1. Cs3SrMn2Cl9 (P-3m1): r²SCAN+U+rVV10 shifted to the HSE06 gap energy at which direct absorption first reaches 1 per micrometre 5.86 eV, calculated absorption onset relative to the band gap 0.04 eV, energy at which direct absorption first reaches 10 per micrometre 6.17 eV, direct optical absorption coefficient α at λ = 589 nm 0.00 per μm, ideal PCE at 0.5 μm absorber thickness (direct transitions only) 0.0 %
2. zabuyelite (Li₂CO₃) (C2/c, No. 15): r²SCAN shifted to the HSE06 gap energy at which direct absorption first reaches 1 per micrometre 7.65 eV, calculated absorption onset relative to the band gap 0.44 eV, energy at which direct absorption first reaches 10 per micrometre 8.44 eV, direct optical absorption coefficient α at λ = 589 nm 0.00 per μm, ideal PCE at 0.5 μm absorber thickness (direct transitions only) 0.0 %
3. Rb₂PbSe₂O₆ (R3̄m, No. 166): r²SCAN shifted to the HSE06 gap + SOC energy at which direct absorption first reaches 1 per micrometre 4.45 eV, calculated absorption onset relative to the band gap 0.45 eV, energy at which direct absorption first reaches 10 per micrometre 4.54 eV, direct optical absorption coefficient α at λ = 589 nm 0.00 per μm, ideal PCE at 0.5 μm absorber thickness (direct transitions only) 0.0 %
4. SrCo₂As₂O₈ (P1̄, No. 2): r²SCAN+U shifted to the HSE06 gap energy at which direct absorption first reaches 1 per micrometre 4.52 eV, calculated absorption onset relative to the band gap 0.46 eV, energy at which direct absorption first reaches 10 per micrometre 5.64 eV, direct optical absorption coefficient α at λ = 589 nm 0.00 per μm, ideal PCE at 0.5 μm absorber thickness (direct transitions only) 0.0 %